DFT results

Compound  Symmetry  System  Functional  Relative energy of the rock-salt form by the RPA [meV per atom]  Absolute RPA energy difference from the rock-salt form [meV per atom]
cubic magnesium polonide  F-43m, #216  type: rock salt  the RPA on a second structure type (on r2SCAN's orbitals)  45  45